{"compound": "BeCd2Zn5S8 (beryllium cadmium zinc sulfide)", "space_group": "R3m, no. 160", "method": "DFT-PBEsol", "static refractive index n(0) averaged over directions": 2.474}